{"compound": "CaMgIr₄B₄", "space_group": "F222", "method": "DFT-r2SCAN", "magnetic moment [μB/formula unit]": 0.00}
{"compound": "triclinic ditin pyrophosphate", "method": "DFT-r2SCAN", "net magnetic moment per f.u. [μB]": 0.00}
{"compound": "HfZr₃Se₆", "space_group": "C2/m", "method": "r2SCAN+rVV10", "magnetic moment per formula unit [μB]": 0.00}
{"compound": "RbYHgTe₃", "space_group": "Cmcm", "method": "DFT-r2SCAN", "magnetic moment [μB/formula unit]": 0.00}
{"compound": "gadolinium hydride oxide", "space_group": "F-43m", "method": "DFT-r2SCAN", "total spin moment per formula unit [μB]": 0.00}
{"compound": "Ti₆CN₂", "space_group": "P4₂/mnm", "method": "DFT-r2SCAN", "total spin moment [μB/formula unit]": 0.00}
{"compound": "Tl₂ThSn₂Te₅", "space_group": "C2/m", "method": "r2SCAN+rVV10", "magnetic moment [μB per formula unit]": 0.00}
{"compound": "PuOs4P12", "space_group": "Im-3", "method": "DFT-r2SCAN", "total spin moment [μB/formula unit]": 4.29}
{"compound": "B5AsP4", "space_group": "I-4", "method": "r2SCAN+rVV10", "net magnetic moment per f.u. [μB]": 0.00}
{"compound": "strontium dibromide", "space_group": "Pnnm", "method": "r2SCAN+rVV10", "total magnetic moment [μB per formula unit]": 0.00}
{"compound": "CeCu₆O₈I", "space_group": "Fm-3m", "method": "DFT-r2SCAN", "net magnetic moment per f.u. [μB]": 1.00}
{"compound": "In₂Ir₂O₇", "space_group": "Fd-3m", "method": "DFT-r2SCAN", "net magnetic moment [μB per formula unit]": 2.00}